Q: What does SevenNet-l3i5 (machine-learned potential) give for tetragonal Cd2SeTe (I-42d, No. 122)?
A: The cell volume is 528.6 Å³, the number of formula units Z is 4 and the volume per atom is 33.03 Å³.

Q: What does r2SCAN+rVV10 give for orthorhombic ZnICl (Pmm2, No. 25)?
A: The cell volume (3 atoms) is 89.25 Å³.

Q: What does GGA-PBEsol give for orthorhombic Zn2CuNi2Y (Cmmm, No. 65)?
A: The cell volume is 172.8 Å³ and the number of formula units Z is 2.

Task: estimate the rev-vdW-DF2 result for monoclinic dimagnesium tricarbide (Mg2C3) (C2/m, No. 12).
Answer: cell volume 108.4 Å³, number of atoms in the cell 10 and volume per atom 10.84 Å³

Task: estimate the revTPSS result for HfAuGeSi (P4/nmm).
Answer: cell volume 135.6 Å³ and number of formula units Z 2

Task: estimate the r²SCAN result for tetragonal PdMgY2 (P4/mmm, No. 123).
Answer: cell volume 97.76 Å³ and number of atoms in the cell 4

Q: What does r²SCAN give for trigonal W3ZrScC5 (P3m1, No. 156)?
A: The cell volume (Z = 1) is 110.7 Å³.

Task: estimate the DFT-LDA result for monoclinic gallium bromide (GaBr3) (P2_1/c, No. 14).
Answer: cell volume 462.4 Å³ and number of formula units Z 4

Q: What does r²SCAN give for CaMgPtGa (C2/m)?
A: The cell volume (Z = 4) is 335.7 Å³.

Q: What does GGA-PBEsol give for orthorhombic ZrHf3O8 (Amm2, No. 38)?
A: The cell volume (24 atoms) is 260.8 Å³ and the volume per atom is 10.87 Å³.

Q: What does GGA-PBEsol give for orthorhombic strontium bismuth niobium oxide (SrBi2Nb2O9) (Cmc2_1, No. 36)?
A: The cell volume is 765.5 Å³ and the number of formula units Z is 4.

Q: What does MACE-MPA-0 (machine-learned potential) give for Nb2Ni (I4/mcm)?
A: The cell volume (12 atoms) is 192.0 Å³ and the volume per atom is 16.00 Å³.

Task: estimate the rev-vdW-DF2 result for monoclinic Sb2Ga2Se3Te3 (P2/m, No. 10).
Answer: cell volume 275.2 Å³ and number of atoms in the cell 10

Task: estimate the GGA-PBEsol result for orthorhombic CdZn3Pt4Ba4 (Imm2, No. 44).
Answer: cell volume 617.0 Å³, number of formula units Z 2 and volume per atom 25.71 Å³

Q: What does GGA-PBEsol give for HfZrNb2V4Ge4 (I4mm)?
A: The cell volume is 374.2 Å³ and the number of formula units Z is 2.

Task: estimate the PBE+rVV10L result for orthorhombic Ti2N2O (Cmc2_1, No. 36).
Answer: cell volume 330.5 Å³ and number of formula units Z 4